Calculated properties

Compound & Symmetry & System & Method & Remark & Result \\
\hline
MgNiO3 & R-3 & holes & r2SCAN+U + SOC & - & maximum power factor per unit relaxation time (PF/τ) at 300 K 26 ×10¹⁰ W/(m K² s); maximum power factor per unit relaxation time (PF/τ) at 600 K 29 ×10¹⁰ W/(m K² s); maximum power factor per unit relaxation time (PF/τ) at 900 K 28 ×10¹⁰ W/(m K² s) \\
AsSe2 & C2/m & holes & HSE06 + SOC & - & maximum power factor per unit relaxation time (PF/τ) at 300 K 12 ×10¹⁰ W/(m K² s); maximum power factor per unit relaxation time (PF/τ) at 600 K 30 ×10¹⁰ W/(m K² s); maximum power factor per unit relaxation time (PF/τ) at 900 K 55 ×10¹⁰ W/(m K² s) \\
ZrRh$_{3}$B & #221 & negative charge carriers (e⁻) & HSE06 + SOC & - & maximum power factor per unit relaxation time (PF/τ) at 300 K 2.2 ×10¹⁰ W/(m K² s); maximum power factor per unit relaxation time (PF/τ) at 600 K 8.0 ×10¹⁰ W/(m K² s); maximum power factor per unit relaxation time (PF/τ) at 900 K 19 ×10¹⁰ W/(m K² s) \\
BaCN$_{2}$ (barium cyanamide) & #167 & negative charge carriers (e⁻) & r2SCAN + SOC & - & maximum power factor per unit relaxation time (PF/τ) at 300 K 3.8 ×10¹⁰ W/(m K² s); maximum power factor per unit relaxation time (PF/τ) at 600 K 9.7 ×10¹⁰ W/(m K² s); maximum power factor per unit relaxation time (PF/τ) at 900 K 15 ×10¹⁰ W/(m K² s) \\
hexagonal antiperovskite Ba$_{3}$SbN & - & negative charge carriers (e⁻) & r2SCAN + SOC & The undoped crystal's own electrons and holes change the coefficient by 10 μV/K or more up to 10¹⁸ per cm³ at 900 K, and the second set's often at heavier doping and lower temperature too. Those values hang on the gap, and on giving electrons and holes the same relaxation time. r2SCAN usually makes a gap too narrow. HSE06 gives these bands a gap of 1.30 eV & maximum power factor divided by relaxation time at 600 K with a Seebeck coefficient magnitude of at least 100 μV/K 18 ×10¹⁰ W/(m K² s) \\
NaHoS$_{2}$ & #166 & negative charge carriers (e⁻) & hybrid DFT (HSE06) & - & maximum power factor per unit relaxation time (PF/τ) at 300 K 12 ×10¹⁰ W/(m K² s); maximum power factor per unit relaxation time (PF/τ) at 600 K 34 ×10¹⁰ W/(m K² s); maximum power factor per unit relaxation time (PF/τ) at 900 K 61 ×10¹⁰ W/(m K² s) \\
ErAgSn & #186 & negative charge carriers (e⁻) & r2SCAN + SOC & The undoped crystal's own electrons and holes change the coefficient by 10 μV/K or more up to 10²¹ per cm³ at 300 K, up to 10²¹ at 600 K and up to 10²¹ at 900 K, and the second set's often at heavier doping and lower temperature too. Those values hang on the overlap, and on giving electrons and holes the same relaxation time. r2SCAN can close a real gap. In the DFT code and without spin-orbit coupling, HSE06 gives these bands no gap & maximum power factor per unit relaxation time (PF/τ) at 300 K 1.7 ×10¹⁰ W/(m K² s); maximum power factor per unit relaxation time (PF/τ) at 600 K 6.8 ×10¹⁰ W/(m K² s); maximum power factor per unit relaxation time (PF/τ) at 900 K 13 ×10¹⁰ W/(m K² s) \\
cubic sodium bismuthide & - & negative charge carriers (e⁻) & r2SCAN + SOC & The undoped crystal's own electrons and holes change the coefficient by 10 μV/K or more up to 10¹⁸ per cm³ at 300 K, up to 10¹⁸ at 600 K and up to 10¹⁹ at 900 K, and the second set's often at heavier doping and lower temperature too. Those values hang on the gap, and on giving electrons and holes the same relaxation time. r2SCAN can close a real gap. HSE06 gives these bands no gap & maximum power factor per unit relaxation time (PF/τ) at 300 K 3.2 ×10¹⁰ W/(m K² s); maximum power factor per unit relaxation time (PF/τ) at 600 K 12 ×10¹⁰ W/(m K² s); maximum power factor per unit relaxation time (PF/τ) at 900 K 24 ×10¹⁰ W/(m K² s) \\
CaZr(BO$_{3}$)$_{2}$ (calcium zirconium borate) & #148 & negative charge carriers (e⁻) & r2SCAN + SOC & - & maximum power factor per unit relaxation time (PF/τ) at 300 K 16 ×10¹⁰ W/(m K² s); maximum power factor per unit relaxation time (PF/τ) at 600 K 25 ×10¹⁰ W/(m K² s); maximum power factor per unit relaxation time (PF/τ) at 900 K 25 ×10¹⁰ W/(m K² s) \\
Ba$_{3}$In$_{2}$O$_{5}$Se & #123 & negative charge carriers (e⁻) & HSE06 + SOC & - & maximum power factor per unit relaxation time (PF/τ) at 300 K 2.0 ×10¹⁰ W/(m K² s); maximum power factor per unit relaxation time (PF/τ) at 600 K 5.5 ×10¹⁰ W/(m K² s); maximum power factor per unit relaxation time (PF/τ) at 900 K 9.9 ×10¹⁰ W/(m K² s) \\
La$_{2}$Pt$_{2}$O$_{7}$ & #227 & negative charge carriers (e⁻) & HSE06 + SOC & - & maximum power factor per unit relaxation time (PF/τ) at 300 K 7.6 ×10¹⁰ W/(m K² s); maximum power factor per unit relaxation time (PF/τ) at 600 K 20 ×10¹⁰ W/(m K² s); maximum power factor per unit relaxation time (PF/τ) at 900 K 33 ×10¹⁰ W/(m K² s) \\
BaLaCuS$_{3}$ & #62 & hole carriers & r2SCAN + SOC & The undoped crystal's own electrons and holes change the coefficient by 10 μV/K or more up to 10¹⁸ per cm³ at 900 K, and the second set's often at heavier doping and lower temperature too. Those values hang on the gap, and on giving electrons and holes the same relaxation time. r2SCAN usually makes a gap too narrow & maximum power factor per unit relaxation time (PF/τ) at 300 K 9.0 ×10¹⁰ W/(m K² s); maximum power factor per unit relaxation time (PF/τ) at 600 K 19 ×10¹⁰ W/(m K² s); maximum power factor per unit relaxation time (PF/τ) at 900 K 26 ×10¹⁰ W/(m K² s) \\